compound; space group; case; method; remark; result
In (101) coating on Ga2O3 (0001) (corundum structure); -; -; r2SCAN+rVV10; -; interlayer distance at the interface 2.10 angstrom
Mn3Co3Ga2; Pmmm; -; r2SCAN meta-GGA; -; E_f -0.2 eV per atom
manganese(II) perrhenate (MnRe2O8); C2/m; -; r2SCAN+U+rVV10; -; maximum integrated spin magnetization within an atomic sphere 4.20 μ_B
EuCuSb; P63/mmc; -; r2SCAN meta-GGA; -; "principal EFG component V_zz at the Eu site -1.42 ×10²¹ V/m²; asymmetry parameter of the electric field gradient at Eu 0.00; absolute value of the nuclear quadrupole coupling constant of europium 31.1 MHz; highest-frequency Eu NQR line 9.32 MHz; principal EFG component V_zz at the Cu site 6.70 ×10²¹ V/m²; asymmetry parameter of the electric field gradient at Cu 0.00"
ilmenite-type zinc metatitanate; -; -; HSE06 hybrid DFT; -; magnetization M 0.0 μB per atom
barium tetrafluorobromate (BaBr2F8); I-4; -; r2SCAN meta-GGA; signs depend on the cell's orientation; "Pockels tensor component r51 (electronic part) 0.33 pm/V; Pockels tensor component r41 (electronic part) 0.27 pm/V; Pockels tensor component r63 (electronic part) 0.23 pm/V; Pockels tensor component r13 (electronic part) 0.28 pm/V"
huntite-type holmium aluminum borate; -; holes; r2SCAN + spin-orbit coupling; The holes are so heavy that they may hop rather than move in bands, which the calculation assumes; "maximum power factor per unit relaxation time (PF/τ) at 300 K 2.8 ×10¹⁰ W/(m K² s); maximum power factor per unit relaxation time (PF/τ) at 600 K 4.8 ×10¹⁰ W/(m K² s); maximum power factor per unit relaxation time (PF/τ) at 900 K 8.8 ×10¹⁰ W/(m K² s)"
TiFe5; Cmmm; -; r2SCAN meta-GGA; -; "imaginary dielectric function ε_2 (interband only) at 0.5 eV 55; imaginary dielectric function ε_2 (interband only) at 0.75 eV 34; imaginary dielectric function ε_2 (interband only) at 1 eV 28; imaginary dielectric function ε_2 (interband only) at 1.25 eV 27; imaginary dielectric function ε_2 (interband only) at 1.5 eV 27; imaginary dielectric function ε_2 (interband only) at 2 eV 23"
WCoPt; Imm2; -; PET-OMat-S (machine-learned potential); without LO-TO splitting; highest optical phonon frequency at Γ 211 cm^-1
VRu2Zn; P4/mmm; -; r2SCAN meta-GGA; -; near-Fermi-level density of states (DOS, window half-width ≈ 0.4 eV) 0.648 states/eV per atom
orthorhombic germanium monoselenide; -; O substitutional on Se, sublattice concentration 1/16; optB86b-vdW; doubtful: it includes the strain energy of another functional's geometry; substitutional energy -1.5 eV
NaKInGaF6; F-43m; -; DFT-LDA; -; average volume per atom 13 Å^3/atom